First-principles data

GW (G₀W₀@HSE06) run on AlLaO6P2 in R-3m, no. 166 finished: theoretical smallest direct gap = 5.227 eV
r2SCAN+U run on CoF6Zn2 in C2/c, no. 15 finished: quadrupole coupling size (Co) = 87.0 MHz, highest NQR line (Co) = 18.1 MHz
DFT (r2SCAN) run on InO8TlW2 in C2/c, no. 15 finished: volume = 12.9 Å³ per atom
r2SCAN+rVV10 run on MnP2S6 in C2, no. 5, 600 K finished: lattice thermal conductivity = 4.7 W/(m K), isotopically pure lattice thermal conductivity = 4.7 W/(m K), lattice thermal conductivity in 100 nm grains = 3.3 W/(m K), lattice thermal diffusivity = 2.5 mm²/s, isochoric heat capacity = 1.89 MJ/(m³ K), heat capacity weighted anharmonic linewidth percent of frequency = 1.8
DFT-PBEsol run on CuScTe2 in R3m, no. 160 (remark: doubtful: the gap is so narrow that the bands may be inverted) finished: electron effective mass = 1.63 electron masses
DFT (r2SCAN) run on Au4Mg3Zn2 in C2/m, no. 12 finished: permittivity at 633 nm (ε1) = -22, permittivity at 633 nm (ε2) = 16
DFT (r2SCAN) run on H5KO8P2 in P2_1/c, no. 14 finished: hole mass (at 18° from c) = 6.6 m_e, hole mass (at 18° from the normal to the bc plane) = 18 m_e, hole mass (along b) = 28 m_e
DFT (r2SCAN) run on K2SnCl4·H2O in Pnma, no. 62 finished: shear modulus = 7.9 GPa, Young's modulus = 19.9 GPa, Poisson ratio = 0.26, density = 2.60 g/cm³, hydrostatic bulk modulus = 12.4 GPa, universal anisotropy index = 0.81
r2SCAN+rVV10 run on La5Sb3 in P6_3/mcm, no. 193 finished: electrons per atom (filled shells, Sb 5p) = 3.6, band centre from the Fermi level (filled shells, Sb 5p) = -2.58 eV
DFT (r2SCAN) run on O8PbZn7 in P3m1, no. 156, biaxial ε∥ = +1.5%, (0001) plane finished: volume = 13.0 Å³ per atom
hybrid DFT (HSE06) run on Li2SeTa2Te3 in P3m1, no. 156, at a pressure of 2 GPa finished: volume = 20.4 Å³ per atom
DFT (r2SCAN) run on AsLuPd5 in P4/mmm, no. 123 finished: absorption of a small sphere in water (400 to 700 nm) = 16 μm²/μm³, absorption of a small sphere in water (700 to 1350 nm) = 2.5 μm²/μm³
r2SCAN+rVV10 run on patronite S4V finished: highest phonon frequency = 573 cm-1, mean phonon frequency = 270 cm-1, Debye temperature of the mean phonon frequency = 518 K, widest phonon gap = 140 cm-1, zero point energy = 50.2 meV/atom, isochoric specific heat at 298 K = 0.591 J/(g K)
PET-MAD-S 1.6 (machine-learned potential) run on CaCs2I4 in I4/mmm, no. 139 finished: shear modulus (Hill average) = 5.54 GPa, Young's modulus (Hill average) = 14.26 GPa, elastic constant C11 = 27.28 GPa, elastic constant C12 = 3.15 GPa, elastic constant C13 = 4.62 GPa, elastic constant C33 = 21.68 GPa
DFT (r2SCAN) run on Hf2TiPd2Cu2As4 in Pm finished: states at Fermi level with spin-orbit coupling = 0.38 per eV per atom
DFT (r2SCAN) run on B2C5Dy5 in P4/ncc, no. 130 finished: elastic constant (C11) = 242 GPa, elastic constant (C12) = 56.7 GPa, elastic constant (C13) = 57.0 GPa, elastic constant (C33) = 246 GPa, elastic constant (C44) = 59.3 GPa, elastic constant (C66) = 93.6 GPa
DFT-PBEsol run on Ag2Co5Ir in Amm2, no. 38 finished: longest distance from Co to its first shell of neighbours = 2.720 Å
r2SCAN+rVV10 run on Cs13Nb2In6As10 in P-1 (remark: the magnetic order is undecided) finished: magnetic moment = 0.03 μB per atom
DFT (r2SCAN) run on GaNiSc in Pnma, no. 62 finished: bulk modulus = 118 GPa
HSE06+D3(BJ) run on Se10Sn3V2 in P-3m1, no. 164, at a pressure of 2 GPa finished: magnetic moment = 0.13 μB per atom
DFT-PBEsol run on Cl6CsHgSc in P312, no. 149 finished: formation energy = -1.65 eV per atom
DFT (r2SCAN) run on alpha-B3NdO6 finished: mean on site force constant (Nd) = 217 N/m, mean on site force constant (B) = 588 N/m, mean on site force constant (O) = 392 N/m
DFT (r2SCAN) run on Pd8Sb in I4/mmm finished: unscreened plasma energy of free electrons = 4.92 eV, least unscreened plasma energy over polarisations = 4.83 eV, plasmonic quality −ε1/ε2 at 633 nm = 0.63, sunlight absorbed by an opaque piece = 30 %, daylight through a 10 nm film = 25 %, width of hyperbolic range = 0.00 eV
r2SCAN+rVV10 run on P2ScW in P1, no. 1 finished: magnetic moment = 0.00 μB per atom
DFT (r2SCAN) run on PtSiSn in R-3m, no. 166 finished: phonon-limited resistivity at 300 K = 16.0 μΩ cm
hybrid DFT (HSE06) run on bixbyite O3Y2, Zr-vacancy pair (ZrY–VY) (remark: the host may rearrange around Zr_Y–v_Y(+2); the host may rearrange around v_Y(+2); a lower state of v_Y(+2) may be missing) finished: binding energy (positive if they attract) (Fermi level at the host's own trapped hole's level) = -0.44 eV
DFT (r2SCAN) run on Sr3Ga2Si4 in C2/m finished: states at the Fermi level = 0.10 per eV per atom
DFT (r2SCAN) run on CSSc2 in P6_3/mmc, no. 194 finished: states at the Fermi level per eV per atom of its element (Sc 3d) = 0.021, states at the Fermi level per eV per atom of its element (C 2p) = 0.009, states at the Fermi level per eV per atom of its element (S 3p) = 0.008
r2SCAN+U run on Cl6CsLiNp in P-31c, no. 163 finished: band centre from the valence band top (filled shells, Cl 3p) = -1.46 eV
r2SCAN+rVV10 run on Br5GaLi4 in P3m1, no. 156 finished: volume = 26.8 Å³ per atom
hybrid DFT (HSE06) run on KUSiO5 in C2/c finished: theoretical band gap = 3.94 eV
r2SCAN+rVV10 run on Ag2P2S11Ti2 in Pnma, no. 62 finished: energy above hull = 0.0 meV/atom, cohesive energy = 4.06 eV/atom, density = 3.45 g/cm³